Ba2MgAu (P3m1) by PBEsol -> ab-plane ρ × λ 21.47 10⁻¹⁶ Ω m², (ρλ)_c 19.72 10⁻¹⁶ Ω m², Poisson's ratio ν_H in the Hill approximation 0.303, longitudinal acoustic velocity (polycrystalline average) 2.126 km/s, shear sound speed (polycrystalline) 1.131 km/s, Debye temperature from elastic wave velocities 108.9 K
Au3 K1 Na2 P1 Sb1 (R3m), -0.8% equibiaxial strain in (0001) by PBEsol (remark: without LO-TO splitting) -> highest Γ-point phonon frequency 328 cm^-1